Task: estimate the DFT (r2SCAN) result for YNi2Al5 [I4/mmm, tetragonal].
Answer: mean atoms-in-molecules (AIM) basin volume for Y 15.4 Å^3, mean atoms-in-molecules (AIM) basin volume for Ni 21.1 Å^3 and mean atoms-in-molecules (AIM) basin volume for Al 13.3 Å^3

Q: What does r2SCAN+SOC give for holes in the valence band of Ag3NbSe2S2 [Cmm2, orthorhombic]?
A: The thermopower S with 1e+18 carriers/cm³ at 600 K is 667 μV K⁻¹, the thermopower S with 1e+19 carriers/cm³ at 600 K is 470 μV K⁻¹, the thermopower S with 1e+20 carriers/cm³ at 600 K is 281 μV K⁻¹ and the thermopower S with 1e+21 carriers/cm³ at 600 K is 117 μV K⁻¹.

Task: estimate the hybrid DFT (HSE06) result for BaCuSn2S4 [Cmcm, orthorhombic].
Answer: calculated band-gap energy 0.0 eV

Q: What does DFT (r2SCAN) give for K4InBrCl4 [Cm, monoclinic]?
A: The calculated direct band gap is 3.559 eV.

Task: estimate the hybrid DFT (HSE06) result for FeSc7Cl12 [R-3, rhombohedral].
Answer: calculated band-gap energy 0.5 eV

Q: What does DFT (r2SCAN) give for V8Au [I4/mmm, tetragonal]?
A: The average volume per atom is 14 A^3/atom.

Q: What does ωB97X give for ZB gallium(III) arsenide (+2% (110) biaxial strain)?
A: The calculated band-gap energy is 5.0 eV.
Experimentally, unstrained GaAs (sphalerite, F-43m) has a band gap of 1.42 eV (298 K).

Task: estimate the DFT (r2SCAN) result for CuBe2GaS4 [I-42m, tetragonal].
Answer: electron Fröhlich coupling constant 0.564, e⁻ polaron binding energy 33 meV, dimensionless Fröhlich hole–phonon coupling constant 0.749 and stabilisation energy of the hole polaron 44 meV

Task: estimate the r2SCAN+rVV10 result for AgMnTe2 [Ibam, orthorhombic].
Answer: ρλ product along the least favorable axis 51.5 ×10⁻¹⁶ Ω m² and spin polarization P of the electric current 100 %

Q: What does HSE06+SOC give for holes in Sr2LaNbO6 [P21/c] (remark: The holes are so heavy that they may hop rather than move in bands, which the calculation assumes)?
A: The thermopower S with 1e+18 carriers/cm³ at 600 K is 821 μV K⁻¹, the thermopower S with 1e+19 carriers/cm³ at 600 K is 622 μV K⁻¹, the thermopower S with 1e+20 carriers/cm³ at 600 K is 424 μV K⁻¹ and the thermopower S with 1e+21 carriers/cm³ at 600 K is 224 μV K⁻¹.

Task: estimate the r2SCAN+U result for NiPtCrO6 [P-31c, trigonal].
Answer: logarithmic volume derivative of the magnetic moment 0.36 and bulk modulus 163 GPa

Task: estimate the HSE06+D3 result for As4Se3Te3 [Cm, monoclinic].
Answer: mean distance between the arsenic site and the 6 closest atoms 2.780 Å

Q: What does DFT (PBEsol) give for Pb3Cd2S5 [I4/mmm, tetragonal] (+1.5% biaxial strain in (100), no Poisson relaxation)?
A: The hole effective mass mh* harmonically averaged over directions is 0.236 mₑ, the energy difference ΔE with respect to the unstrained lattice is 4.801 meV per atom and the direction-averaged in-plane stress σip (positive for tension) is 2.104 GPa.

Task: estimate the r2SCAN+SOC result for K3Y2CrSe6 [C2/m, monoclinic].
Answer: spin-only saturation magnetization μ₀M_s 0.11 T

Q: What does DFT (r2SCAN) give for Y2ScZrP4 [P2/m, monoclinic]?
A: The volume-normalized absorption cross section of a small nanosphere in water (400–700 nm) is 12 μm²/μm³ and the volume-normalized absorption cross section of a small nanosphere in water (700–1350 nm) is 8.9 μm²/μm³.

Q: What does r2SCAN+U+rVV10 give for CsNaMoBr6 [P312, trigonal]?
A: The net magnetization is 0.067 T.

Q: What does r2SCAN+rVV10 give for C3H6O2 [P2_1/c, monoclinic]?
A: The elastic shear modulus is 4.9 GPa, the tensile modulus is 12.8 GPa, the Poisson's ratio is 0.32, the crystallographic density Dx is 1.36 g cm⁻³, the bulk modulus is 11.0 GPa and the universal elastic anisotropy (AU) is 1.4.

Task: estimate the DFT (r2SCAN) result for YZrAl4 [F-43m].
Answer: g(EF) 0.30 per eV per atom

Q: What does r2SCAN with HSE06 band edges give for F on O's site in scheelite-type ScVO4 [I41/a] (remark: further charges may be stable)?
A: The number of unpaired electrons in the +1 charge state is 0.00 and the number of unpaired electrons in the 0 charge state is 1.

Q: What does r2SCAN+rVV10 with dielectric-dependent hybrid r2SCAN band edges give for AlInP2(100) [P-4m2] [zincblende (110)] covered by GaP(110) [F-43m], lattice match 3 (remark: this method missed its lab check)?
A: The hole barrier from GaP into AlInP2 is 0.19 eV and the electron barrier from AlInP2 into GaP is 0.12 eV.

Q: What does DFT (r2SCAN) give for BaGeTeO6 [P312, trigonal] (remark: signs depend on the cell's orientation)?
A: The e14 component of the piezoelectric stress tensor is -0.06 C/m2 and the e22 component of the piezoelectric stress tensor is -0.09 C/m2.

Q: What does DFT (r2SCAN) give for La5Cu2Zn5 [C2/m, monoclinic]?
A: The ΔEf is -0.2 eV atom⁻¹.

Q: What does DFT (r2SCAN) give for Nb4AuSnC2 [P-6m2, hexagonal]?
A: The Nb 4d projected DOS at the Fermi level (states/eV per Nb atom) is 0.66, the Au 5d projected DOS at the Fermi level (states/eV per Au atom) is 0.16, the Sn 5s projected DOS at the Fermi level (states/eV per Sn atom) is 0.093, the Sn 5p projected DOS at the Fermi level (states/eV per Sn atom) is 0.30 and the C 2p projected DOS at the Fermi level (states/eV per C atom) is 0.11.

Q: What does r2SCAN+rVV10 and PBEsol+U give for CrSiTe3 (chromium silicon telluride) [R-3, rhombohedral]?
A: The maximum polar-mode LO frequency ωLO is 368 cm⁻¹.